Calculated properties

| formula | space group | system | functional | static SCPH frequency of the lowest zone-center optical mode at 300 K using an MLIP [cm⁻¹] |
|---|---|---|---|---|
| GeB<sub>5</sub>O<sub>7</sub>F<sub>3</sub> | Cc | temperature: 300 | PET-MAD, anharmonic (SCPH), static frequency at 300 K, on a structure that the potential relaxed and DFT didn't | 37 |
| KSn<sub>3</sub>SbTe<sub>5</sub> | Cm | temperature: 300 | PET-OMAD, anharmonic (SCPH), static frequency at 300 K (on a structure that the potential relaxed and DFT didn't) | 26 |
| Al<sub>2</sub>SnSb<sub>2</sub> | Pnma | temperature: 300 | PET-MAD, anharmonic (SCPH), static frequency at 300 K, on a structure that the potential relaxed and DFT didn't | 26 |
| cubic CsGeI3 | Pm-3m | temperature: 300 | PET-MAD, anharmonic (SCPH), static frequency at 300 K (on a structure that the potential relaxed and DFT didn't) | -23 |
| BaSn<sub>2</sub>Ge<sub>2</sub>Te<sub>5</sub> | C2/m | temperature: 300 | PET-OMAD, anharmonic (SCPH), static frequency at 300 K (on a structure that the potential relaxed and DFT didn't) | -34 |
| CsKNaBi | F-43m | temperature: 300 | PET-OMAD, anharmonic (SCPH), static frequency at 300 K (on a structure that the potential relaxed and DFT didn't) | 55 |
| LiCdSb | P63mc | temperature: 300 | PET-OMAD, anharmonic (SCPH), static frequency at 300 K (on a structure that the potential relaxed and DFT didn't) | 43 |